Calculated properties

With r2SCAN, we obtain for Ca5Bi3O12 in P-62m a luminous transmittance of a 10 nm thick film of 96 %, a hyperbolic bandwidth of 0.27 eV and an interband ε2 averaged over 800–2500 nm of 0.12.
With r2SCAN, we obtain for Li2Ca3N6 in Pmma a luminous transmittance of a 10 nm thick film of 69 %, a hyperbolic bandwidth of 0.68 eV and an interband ε2 averaged over 800–2500 nm of 17.
With r2SCAN, we obtain for Ca8RhAg2 in C2/m a luminous transmittance of a 10 nm thick film of 53 %, a hyperbolic bandwidth of 0.00 eV and an interband ε2 averaged over 800–2500 nm of 29.
With r2SCAN+rVV10, we obtain for Cs2HgOH in P2_1/m a luminous transmittance of a 10 nm thick film of 91 %, a hyperbolic bandwidth of 0.59 eV and an interband ε2 averaged over 800–2500 nm of 5.8.
With r2SCAN, we obtain for Sc2Hf3ZrN6 in C2/m a luminous transmittance of a 10 nm thick film of 80 %, a hyperbolic bandwidth of 0.00 eV and an interband ε2 averaged over 800–2500 nm of 18.
With r2SCAN+rVV10, we obtain for C20H28AuS6 in P-1 a luminous transmittance of a 10 nm thick film of 95 %, a hyperbolic bandwidth of 0.21 eV and an interband ε2 averaged over 800–2500 nm of 1.6.
Calculations on Mg2Sb in I4/mmm with r2SCAN yield a luminous transmittance of a 10 nm thick film of 25 %, a hyperbolic bandwidth of 0.06 eV and an interband ε2 averaged over 800–2500 nm of 6.4.
With r2SCAN, we obtain for Ti5N3H2 in R-3m a luminous transmittance of a 10 nm thick film of 20 %, a hyperbolic bandwidth of 0.00 eV and an interband ε2 averaged over 800–2500 nm of 43.
Calculations on Cs3In2I5Br2 in I4/mmm with r2SCAN+rVV10 yield a luminous transmittance of a 10 nm thick film of 91 %, a hyperbolic bandwidth of 0.51 eV and an interband ε2 averaged over 800–2500 nm of 0.96.
With r2SCAN, we obtain for KSr2Nb3O9 in P-3m1 a luminous transmittance of a 10 nm thick film of 98 %, a hyperbolic bandwidth of 0.00 eV and an interband ε2 averaged over 800–2500 nm of 0.37.
With r2SCAN, we obtain for Ba3GaSb2O9 in P-3m1 a luminous transmittance of a 10 nm thick film of 94 %, a hyperbolic bandwidth of 0.56 eV and an interband ε2 averaged over 800–2500 nm of 1.7.
Calculations on Ca3Mg2Ag4 in C2/m with r2SCAN yield a luminous transmittance of a 10 nm thick film of 45 %, a hyperbolic bandwidth of 0.00 eV and an interband ε2 averaged over 800–2500 nm of 30.